When Pd15CuIn4 (P4/mmm, no. 123) is calculated with DFT-r2SCAN, the interband contribution to ε_2 at 3 eV is 9.8 and the interband contribution to ε_2 at 5 eV is 5.5. We ran DFT-r2SCAN on HfTiGe2Sb2 (P4mm, no. 99) and found that its Re(ε) at 633 nm is 18 and its imaginary part of the relative permittivity at 633 nm is 22. We ran GFN1-xTB (tight binding) on ordered TiSe0.5S0.5 (P-6m2, no. 187) ((2,2) superlattice) and found that its computed energy band gap is 0.00 eV. We ran r²SCAN+rVV10 on Pnma NiGe(001) on R-3c Cr2O3(01-12) (remark: this method failed a lab check: work of separation) and found that its W_sep is 1.11 J/m². When YMgGaGe2 (P3m1, no. 156) is calculated with DFT-r2SCAN, the ρ × λ (worst axis) is 99.8 ×10⁻¹⁶ Ω m². When Mg4GeS2O3 (Cm, no. 8) is calculated with DFT-r2SCAN, the lowest Γ-point phonon frequency excluding acoustic modes (imaginary reported as negative) is -298.0 cm^-1, the mean high-frequency relative permittivity is 4.723 and the directionally averaged long-wavelength refractive index is 2.173. We ran r²SCAN+rVV10 on Pb4SnS5 (I4/mmm, no. 139) and found that its E(VB) − E(VB−1) is 0.57 eV. When Y3RuIn (Fmmm, no. 69) is calculated with DFT-r2SCAN, the volume-normalized absorption cross section of a small nanosphere in water (400–700 nm) is 16 μm²/μm³ and the volume-normalized absorption cross section of a small nanosphere in water (700–1350 nm) is 5.6 μm²/μm³. When Nb2Co3Ni3 (C222, no. 21) is calculated with DFT-r2SCAN, the magnetic moment per atom is 0.35 Bohr magnetons per atom. We ran r²SCAN+rVV10 on ordered ZrSe0.5S1.5 (C2/m, no. 12) and found that its phonon free energy at 50 K is 37 meV atom⁻¹, its phonon free energy at 100 K is 33 meV atom⁻¹, its phonon free energy at 200 K is 17 meV atom⁻¹, its phonon free energy at 298 K is -10 meV atom⁻¹, its phonon free energy at 600 K is -133 meV atom⁻¹ and its phonon free energy at 1000 K is -356 meV atom⁻¹. When a random alloy of Zn0.75Cu0.25O (P63mc) is calculated with DFT-r2SCAN, the mixing energy per atom (ΔE_mix) is 34.3 meV atom⁻¹, the interaction parameter of mixing Ω_mix is 0.366 eV per shared site, the net spin magnetization is 0.12 Bohr magnetons per atom, the density is 5.74 g/cc and the volume expansion relative to Vegard's rule is 0.4 %. We ran DFT-r2SCAN on NbGe2 (I4/mmm, no. 139) (without spin polarization) and found that its density is 8.10 g/cc, its cohesive energy E_c is 4.96 eV/atom and its DOS(E_F) is 0.288 per eV per atom. Experimentally, NbGe2 (CrSi2 type, P6222) has a density of 8.2 g/cm³ (x-ray density). When ZrGe (Fm-3m, no. 225) is calculated with DFT-r2SCAN, the unscreened plasma frequency is 2.71 eV, the root-mean-square Fermi velocity is 5.43 ×10⁵ m/s and the ρ_0λ product is 37.8 ×10⁻¹⁶ Ω m². When C12H8AgN3O3S (P-1, no. 2) is calculated with r²SCAN+rVV10, the V_zz(Ag) is -17.1 ×10²¹ V/m², the Ag-site field-gradient asymmetry parameter is 0.35, the V_zz(S) is 16.4 ×10²¹ V/m², the S-site field-gradient asymmetry parameter is 0.62, the absolute value of eQV_zz/h at the sulfur nucleus is 27.6 MHz and the highest S NQR frequency is 14.7 MHz. When a self-trapped electron in Cu2AlBSe4 (I-4) is calculated with DFT-r2SCAN (remark: no self-trapped carrier was found), the trapping energy E_trap is 0.00 eV. When conduction-band electrons in LiCa2C3H (P4/mbm, no. 127) is calculated with r²SCAN + spin-orbit coupling, the max. power factor/τ (T = 300 K) is 9.9 ×10¹⁰ W/(m K² s), the max. power factor/τ (T = 600 K) is 29 ×10¹⁰ W/(m K² s) and the max. power factor/τ (T = 900 K) is 51 ×10¹⁰ W/(m K² s).